[SevenNet-0 (machine-learned potential)] Mg2PtSn (space group P63/mmc): Voigt–Reuss–Hill shear modulus = 22.90 GPa, VRH Young's modulus = 63.73 GPa, single-crystal elastic constant C11 = 137.9 GPa, single-crystal elastic constant C12 = 109.2 GPa, single-crystal elastic constant C13 = 60.02 GPa, single-crystal elastic constant C33 = 150.6 GPa